1. Ag2MgSiSe3S [Cm]: r2SCAN maximum e33 over all directions 0.30 C/m2, max. longitudinal piezo coefficient d 7.5 pC/N, highest piezoelectric d constant for shear deformation 13.6 pC/N, absolute value of the hydrostatic piezoelectric charge coefficient 0.6 pC/N, longitudinal piezoelectric g constant maximised over direction 95.5 mV m/N, max. thickness-mode k² 1.5 %
2. tetragonal Au8CaPt4 [I4/mmm]: r2SCAN number of 5d electrons per platinum atom in filled states 9.1, centroid of the occupied Pt 5d PDOS (EF = 0) -2.89 eV, number of 5d electrons per gold atom in filled states 9.7, centroid of the occupied Au 5d PDOS (EF = 0) -4.09 eV
3. orthorhombic As3Ge2RbSn [Pnma]: r2SCAN volume per atom 29.5 Å^3/atom
4. MgRh2Ga [Fm-3m]: r2SCAN interband contribution to ε2 at 3 eV 12, interband contribution to ε2 at 5 eV 4.1
5. weberite-type O7Sm3Ta [Cmcm]: r2SCAN shear modulus 91.6 GPa, Young's modulus (Y) 233 GPa, Poisson ratio 0.27, volumetric mass density 8.03 g cm⁻³, B 168 GPa, elastic anisotropy (universal index) 0.07
6. orthorhombic Ca2Ni2Zn [Immm], -0.8% biaxial strain parallel to (100): HSEsol calculated energy band gap 0.00 eV
7. triclinic C6H2O2N2Cl2 [P-1]: r2SCAN+rVV10 B/G 1.97, P-wave velocity VP 3.47 km s⁻¹, vt 1.91 km s⁻¹, average sound velocity 2.13 km s⁻¹, characteristic Debye temperature Θ 270 K, amorphous limit of the lattice thermal conductivity 0.74 W/m-K
8. rhombohedral AsCdGaS [R3m]: r2SCAN with spin–orbit coupling spin-orbit-induced spin splitting in the valence band 0.00 meV, conduction-band spin splitting Δc 0.00 meV
9. (ClO2)BF4 [Cc]: r2SCAN+rVV10 mean onsite force constant of the boron atoms 568 N/m, mean onsite force constant of the chlorine atoms 798 N/m, mean onsite force constant of the oxygen atoms 375 N/m, mean onsite force constant of the fluorine atoms 216 N/m
10. devitrite (Ca3Na2O16Si6), Al replacing Si, atomic position 2i: 0.11, 0.9, 0.86: r2SCAN with HSE06 band edges (remark: further charges may be stable) unpaired electron count at charge 0 1, unpaired electron count at charge -1 0.00
11. tetragonal AgCdCuSe4Sn [I-4]: LDA volume per atom 24.9 Å^3/atom
12. rhombohedral AgInLaPd [R3m]: r2SCAN perceptual lightness L* 72, CIE a* 2, b* 8, C* value in CIELAB color space 8